[r2SCAN] tetragonal PtBaSi3 (#107): average formation energy E_f for a vacancy set = 1.32 eV
[r2SCAN] tetragonal GaPt5Si (#123): average formation energy E_f for a vacancy set = 0.77 eV